DFT results

According to HSE06 hybrid DFT, VSc2CoN4 [P-1] has a computed minimum direct energy gap of 1.89 eV and a mass density of 5.17 g/cm³.
According to r2SCAN+U, Ta2Ti2Cu3O12 [C2/m] has a computed minimum direct energy gap of 2.03 eV.